First-principles data

* Cd1 Li1 Rb1 S2 (space group I-4m2): r2SCAN+rVV10 unit cell volume (Z = 2) 237.5 Å³
* I6 In1 K2 Y1 (space group R3): HSE06 unit cell volume (hexagonal axes, Z = 3) 1441 Å³
* Fe (space group Fm-3m): LDA unit cell volume (4 atoms) 38.64 Å³
* Cl3 Si1 (space group R-3): HSE06+D3 unit cell volume (hexagonal axes) 758.2 Å³, number of formula units Z 6
* Zr2Mn5Sn3 (space group Pmm2): r2SCAN unit cell volume (Z = 1) 203.6 Å³
* M-type LuTaO4 (space group C2/c): HSE06 unit cell volume 285.4 Å³, number of formula units Z 4, volume per atom 11.89 Å³
* Na2CdSTe (space group P3m1): PET-OMat-S (machine-learned potential) unit cell volume 135.8 Å³, number of formula units Z 1
* Be2 Cu1 F1 O2 (space group Cmc21): r2SCAN unit cell volume (Z = 4) 203.3 Å³